- Ni$_3$Cu (No. 12): r²SCAN + SOC magnetic hardness parameter 0.94, bound on the energy product 58 kJ/m³, spin magnetisation 0.54 T
- SnGe2S6 (Fdd2): RS-DDH calculated smallest direct gap 3.979 eV
- WTeO$_6$ (No. 148), (10-11) face, terminated by a half-occupied layer of Te, with O beneath, from the bulk band edges: hybrid DFT (HSE06) surface electron affinity 4.67 eV
- Ca$_2$PN$_3$ (No. 64), electrons in the conduction band: r²SCAN + SOC highest power factor over relaxation time (with a coefficient of at least 100 microvolt per K, 300 K) 6.6 ×10¹⁰ W/(m K² s)